Calculated properties

Crystal, Space group, System, Functional, Remark, Highest phonon wavenumber at q = 0 (without LO–TO splitting) [cm-1]
TiMo15, "Pm-3m, No. 221", -, GGA-PBEsol, without LO-TO splitting, 294
CdAsP, R3m, -, GGA-PBEsol, without LO-TO splitting, 317
Pd2Tl3, P-3m1, -0.8% biaxial strain in the (10-10) plane, GGA-PBEsol, without LO-TO splitting, 159
GaAl2P3, I-4m2, +2% biaxial strain in the (001) plane, GGA-PBEsol, without LO-TO splitting, 432
CaB2O4(I), -, -, r2SCANh, without LO-TO splitting, 1624
ZnFeCrO4, "Imma, No. 74", -, r2SCAN+U, without LO-TO splitting, 674
Ba4AgAs, "P2/m, No. 10", -, rVV10, without LO-TO splitting, 126
TiAg4Al, "Cmmm, No. 65", -, GGA-PBEsol, without LO-TO splitting, 248
InGeNbO6, "P4_2nm, No. 102", -, r²SCAN, without LO-TO splitting, 828
GaAl2B2N5, "Imm2, No. 44", external pressure of 2 GPa, r²SCAN, without LO-TO splitting, 1006
Mg4SnC2Sb, P-6m2, -, GGA-PBEsol, without LO-TO splitting, 501
Ni2AuSn2, "P3m1, No. 156", external pressure of 3 GPa, HSE06, without LO-TO splitting, 248